Computed values

We ran r²SCAN on rhombohedral cobalt aluminum germanide Co<sub>4</sub>AlGe<sub>3</sub> in R3, No. 146 and found that its net moment is 3.04 μB/formula unit.